First-principles data

1. film of WSi<sub>2</sub> on diamond(110): DFT-r2SCAN interfacial energy 5.00 J m⁻²
2. Ba2YCu4O8 (Cmmm): DFT-r2SCAN V<sub>zz</sub>(Ba) 10.4 ×10²¹ V/m², asymmetry parameter of the electric field gradient at Ba 0.64, magnitude of the Ba quadrupole coupling constant 59.3 MHz, highest nuclear quadrupole resonance frequency of barium 31.6 MHz, V<sub>zz</sub>(Y) -1.84 ×10²¹ V/m², asymmetry parameter of the electric field gradient at Y 0.33